Calculated properties

Calculations on the yttrium bismuth tantalum oxide YBi₂TaO₇ (Imma) with r2SCAN yield a mean electron mass of 0.83 electron masses.
Calculations on the cobalt palladium oxide CoPd₂O₆ (P3̄1m) with r2SCAN+U+rVV10 yield a mean electron mass of 1.70 electron masses.